DFT results

## amorphous Si0.7Y0.3O1.85 on GaAs
r2SCAN with hybrid band edges results
remark: a learned potential made the glass; this method failed its lab check
electron barrier: 2.963 eV
hole barrier: 3.616 eV

## vanadium oxide V3O (#11), (130) slab
r²SCAN results
work function: 4.21 eV

## Sc3Co8Al (R3m)
r²SCAN results
nearest neighbours (Co–Co): 2.38 Å
nearest neighbours (Sc–Co): 2.75 Å
nearest neighbours (Co–Al): 2.78 Å

## intermetallic CaY2Sn2 (#127)
HSE06 results
calculated band gap: 0.00 eV

## niobium molybdenum oxide Nb2MoO8 (#1)
r²SCAN results
bulk over shear modulus: 2.53
longitudinal sound speed: 6.99 km/s
transverse sound speed: 3.56 km/s
mean sound speed: 3.99 km/s
Debye temperature: 491 K
minimum lattice thermal conductivity: 1.3 W/(m K)

## sodium barium lanthanum bromide NaBaLaBr6 (#163)
r2SCAN+rVV10 results
electrons per atom (filled shells, Ba 5p): 6.0
band centre from the valence band top (filled shells, Ba 5p): -11.01 eV
electrons per atom (filled shells, La 5d): 1.6
electrons per atom (filled shells, La 4f): 0.2
band centre from the valence band top (filled shells, La 4f): -0.55 eV
electrons per atom (filled shells, Br 4p): 5.6

## MgCl2/Bi2Te2S vdW heterojunction
r2SCAN+rVV10 results
binding energy: 10.0 meV/Å²
spacing: 3.59 Å
interface dipole: -0.104 eV

## L-SbOF (Pnma)
r²SCAN results
energy of formation: -1.88 eV per atom

## intermetallic Ca3Al4Ga2 (#189)
WC results
remark: doubtful
density of states within about 0.2 eV of the Fermi level: 0.382 states/eV per atom

## MgHfCuZn (F-43m), (110) surface, 9.0 Å film
GGA-PBEsol results
surface energy: 1.62 J/m²

## intermetallic Mg2Cu (#140)
r²SCAN results
shear modulus: 27.1 GPa
Young's modulus: 70.7 GPa
Poisson ratio: 0.31
density: 3.49 g/cm³
hydrostatic bulk modulus: 60.5 GPa
universal anisotropy index: 1.9

## intermetallic FeRh5In4 (#123)
r²SCAN results
net moment: 0.00 μB per atom